First-principles data

Within HSE, Sn₃NO₄F₃ [R3] (remark: doubtful: two programs disagree under PBEsol) is found to have a conventional cell volume (hexagonal axes, 33 atoms) of 622.1 Å³.
LaIr2Ge2 [I4/mmm] was studied in r²SCAN, where its cell volume V equals 188.2 Å³, its number of atoms in the cell equals 10 and its volume per atom equals 18.82 Å³.
Within OFR2, AuI [P42/ncm] is found to have a cell volume V of 256.1 Å³ and a number of atoms in the cell of 8.
Mg₄SSe₂Te [C222] was studied in r²SCAN, where its unit-cell volume equals 1290 Å³ and its number of formula units Z equals 6.
chromium(II) fluoride [Pbca] was studied in r2SCAN+U, where its cell volume (Z = 4) equals 148.1 Å³.
selenium dioxide [Ama2] was studied in GGA-PBEsol, where its volume of the conventional unit cell (Z = 4) equals 180.4 Å³.
BaMnSe2O7 [Ama2] was studied in PBE+U, where its cell volume equals 635.4 Å³, its number of formula units Z equals 4 and its volume per atom equals 14.44 Å³.
Sc₂Ba₃O₅S [P4/mmm] was studied in GGA-PBEsol, where its unit cell volume equals 190.9 Å³ and its number of atoms in the cell equals 11.